r²SCAN shifted to the HSE06 gap predicts that tetragonal gadolinium oxytelluride (I4/mmm, no. 139) has an ordinary index n<sub>o</sub> at 589 nm (E ⊥ c) of 2.88 and an index of refraction along c at a wavelength of 589 nm of 2.54.
r²SCAN+rVV10 shifted to the HSE06 gap gives orthorhombic CsGdCrS<sub>3</sub> (cesium gadolinium chromium sulfide) (Cmcm, no. 63) a refractive index n<sub>a</sub> at 589 nm of 2.43, a RI at 589 nm (along b) of 2.16 and an index of refraction along c at a wavelength of 589 nm of 2.56.
r²SCAN+rVV10 shifted to the HSE06 gap predicts that triclinic Cu<sub>2</sub>U<sub>3</sub>O<sub>8</sub>(CO<sub>3</sub>)<sub>2</sub>(OH)<sub>2</sub>·4H<sub>2</sub>O (P-1, no. 2) has a RI at 589 nm (vibration direction 42° from a) of 1.79, a principal refractive index at 589 nm (12° from b) of 1.80 and a refractive index (589 nm, 44° from c) of 1.87.
r²SCAN shifted to the HSE06 gap gives rhombohedral LiYS<sub>2</sub> (lithium yttrium sulfide) (R-3m, no. 166) an ordinary index n<sub>o</sub> at 589 nm (E ⊥ c) of 2.44 and an index of refraction along c at a wavelength of 589 nm of 2.34.
r²SCAN+rVV10 shifted to the HSE06 gap gives triclinic CsAuBr6 (P-1, No. 2) a RI at 589 nm (vibration direction 49° from a) of 2.33, a principal refractive index at 589 nm (15° from b) of 2.46 and a refractive index (589 nm, 37° from c) of 2.99.
r²SCAN+U shifted to the HSE06 gap gives ScHfWO6 (P42nm) an ordinary index n<sub>o</sub> at 589 nm (E ⊥ c) of 2.36 and an index of refraction along c at a wavelength of 589 nm of 2.42.
r²SCAN+U shifted to the HSE06 gap predicts that monoclinic K<sub>3</sub>Ca<sub>2</sub>WO<sub>6</sub> (potassium calcium tungsten oxide) (C2/m, no. 12) has a RI at 589 nm (along b) of 1.88, a refractive index at 589 nm normal to the bc plane of 1.90 and an index of refraction along c at a wavelength of 589 nm of 1.97.
r²SCAN shifted to the HSE06 gap predicts that RbKTeO3 (P-3) has an ordinary index n<sub>o</sub> at 589 nm (E ⊥ c) of 1.78 and an index of refraction along c at a wavelength of 589 nm of 1.68.
r²SCAN shifted to the HSE06 gap gives rhombohedral La<sub>6</sub>TcO<sub>12</sub> (lanthanum technetium oxide) (R-3, no. 148) an ordinary index n<sub>o</sub> at 589 nm (E ⊥ c) of 2.25 and an index of refraction along c at a wavelength of 589 nm of 2.19.
r²SCAN shifted to the HSE06 gap gives trigonal TlBiCr<sub>2</sub>O<sub>8</sub> (thallium bismuth chromium oxide) (P-3, no. 147) an ordinary index n<sub>o</sub> at 589 nm (E ⊥ c) of 2.36 and an index of refraction along c at a wavelength of 589 nm of 2.34.
r²SCAN+rVV10 shifted to the HSE06 gap predicts that monoclinic ScCl<sub>3</sub>·6H<sub>2</sub>O (P2<sub>1</sub>/c, no. 14) has a refractive index (589 nm, 36° from c) of 1.56, a RI at 589 nm (along b) of 1.58 and a RI at 589 nm (vibration direction 44° from a) of 1.66.
r²SCAN+U+rVV10 shifted to the HSE06 gap gives trigonal KPbVBr<sub>6</sub> (potassium lead vanadium bromide) (P-31c, no. 163) an ordinary index n<sub>o</sub> at 589 nm (E ⊥ c) of 2.22 and an index of refraction along c at a wavelength of 589 nm of 1.99.
r²SCAN+U+rVV10 shifted to the HSE06 gap gives triclinic CsSrTiBr<sub>6</sub> (cesium strontium titanium bromide) (P1, no. 1) a RI at 589 nm (vibration direction 21° from a) of 1.90, a principal refractive index at 589 nm (50° from b) of 1.93 and a refractive index (589 nm, 29° from c) of 1.96.
r²SCAN shifted to the HSE06 gap gives monoclinic K<sub>2</sub>Cu<sub>4</sub>Sc<sub>4</sub>S<sub>9</sub> (potassium copper scandium sulfide) (C2/m, no. 12) a RI at 589 nm (vibration direction 9° from a) of 2.89, a RI at 589 nm (along b) of 2.95 and a refractive index at 589 nm nearly normal to the ab plane of 3.08.
r²SCAN shifted to the HSE06 gap gives tetragonal K<sub>4</sub>CrO<sub>5</sub> (potassium chromium oxide) (I4, no. 79) an ordinary index n<sub>o</sub> at 589 nm (E ⊥ c) of 2.15 and an index of refraction along c at a wavelength of 589 nm of 1.83.
r²SCAN shifted to the HSE06 gap gives orthorhombic Ga<sub>5</sub>P<sub>3</sub>Te<sub>2</sub>S (Pmm2, no. 25) a refractive index n<sub>a</sub> at 589 nm of 3.30, a RI at 589 nm (along b) of 3.34 and an index of refraction along c at a wavelength of 589 nm of 3.32.